Sb4B3N3 in P321; DFT (r2SCAN); mass per unit volume 4.14 g/cm³; energy of cohesion 5.08 eV/atom
Al<sub>3</sub>PdZr<sub>2</sub> in #166; EAM (force field) (remark: doubtful: it relaxed to a cell whose proportions differ from the given one's by over 8%); frequency of the lowest Γ-point optical mode (negative values denote imaginary frequencies) 84.90 cm-1
Co<sub>2</sub>Ba<sub>2</sub>ClF<sub>7</sub> in #11; hybrid DFT (HSE06); calculated smallest direct gap 5.01 eV
Y3SbS in Cmcm; r2SCAN+rVV10; density of states at the Fermi energy 0.52 per eV per atom
Ta<sub>4</sub>TiHf in #216, at the lattice parameters of HfZrTa<sub>4</sub>; DFT (r2SCAN); average distance from each atom to its closest neighbor 2.924 Å; avg. NN distance at the Ti site (16 neighbors) 3.283 Å
C<sub>7</sub>H<sub>8</sub>O<sub>2</sub>Te in #2, +0.75% uniaxial deformation along [010]; HSEsol; calculated direct band gap 2.979 eV
Zn<sub>3</sub>Pd<sub>4</sub>Y<sub>2</sub> in #64; DFT (r2SCAN); lightness in the CIE L*a*b* color space 79; CIE a* 2; CIELAB b* 6; CIELAB chroma C* 6
MnGa(110) [P4/mmm]/C(110) [Fd-3m], lattice match 2; r2SCAN+rVV10; shortest film–substrate distance 1.96 Å